{"formula": "Ca4OP2", "sg": "I4/mmm, #139", "xc": "diffusion Monte Carlo on cohesion (with LDA's fixed nodes)", "DMC atomization energy per atom [eV/atom]": 4.29}
{"formula": "Rb2Se2", "sg": "P-62m", "xc": "diffusion Monte Carlo on cohesion (with LDA's fixed nodes)", "DMC atomization energy per atom [eV/atom]": 2.82}
{"formula": "NaCl-type OSr", "measured": "cohesive energy 240 kcal/mol", "xc": "diffusion Monte Carlo on cohesion (with LDA's fixed nodes)", "DMC atomization energy per atom [eV/atom]": 5.23}
{"formula": "Ca3AlN3", "sg": "P21/c", "xc": "diffusion Monte Carlo on cohesion (with LDA's fixed nodes)", "DMC atomization energy per atom [eV/atom]": 4.54}
{"formula": "Na6O6Te", "sg": "R-3, #148", "xc": "diffusion Monte Carlo on cohesion (with LDA's fixed nodes)", "DMC atomization energy per atom [eV/atom]": 3.58}